First-principles data

- monoclinic Sr2RhHfO6 [C2/m, no. 12]: r2SCAN meta-GGA energy above hull 0.0 meV/atom, cohesive energy 6.00 eV/atom, states at Fermi level 0.38 per eV per atom, unenhanced Sommerfeld coefficient 9.0 mJ/(mol K²), density 7.16 g/cm³, formation energy with spin-orbit coupling -2.753 eV/atom
- AgAu3 [P63/mmc]: r2SCAN meta-GGA energy above hull 10 meV/atom, cohesive energy 3.33 eV/atom, states at Fermi level 0.27 per eV per atom, unenhanced Sommerfeld coefficient 2.56 mJ/(mol K²), density 16.58 g/cm³, formation energy with spin-orbit coupling -0.045 eV/atom